HfZrTiVTe8 (Cm) / rev-vdW-DF2 / unit cell volume (24 atoms) 663.5 Å³
Ta-Nb-Pt compound TaNbPt$_{4}$ (P$\bar{3}$m1) / PET-OMat-S (machine-learned potential) / unit cell volume 201.9 Å³ / number of formula units Z 2
ordered Cd$_{0.5}$Zn$_{0.5}$F$_{2}$ (Cmmm) / DFT-PBEsol / unit cell volume (12 atoms) 160.8 Å³
Sc-V-Os compound ScVOs$_{2}$ (Fm$\bar{3}$m) / DFT (r2SCAN) / unit cell volume (Z = 4) 236.5 Å³
lacunar spinel AlV$_{4}$S$_{8}$ (F$\bar{4}$3m) / vdW-DF2 / unit cell volume 991.1 Å³ / number of atoms in the cell 52
rubidium barium bismuth oxide Rb$_{2}$BaBi$_{2}$O$_{7}$ (I4/mmm) / DFT (r2SCAN) / unit cell volume 408.7 Å³ / number of atoms in the cell 24
NbMoMn3P5 (P63mc) / r2SCAN+rVV10 / unit cell volume (20 atoms) 286.4 Å³
zinc tungsten selenide ZnWSe$_{4}$ (P2/c) / PET-OMAD-S (machine-learned potential) / unit cell volume 262.1 Å³ / number of atoms in the cell 12